First-principles data

When Ta₄AlP (tantalum aluminum phosphide) [P4/mcc, no. 124] is calculated with DFT-r2SCAN, the optical dielectric constant (real part, 633 nm) is 6.1 and the imaginary part of the relative permittivity at 633 nm is 26.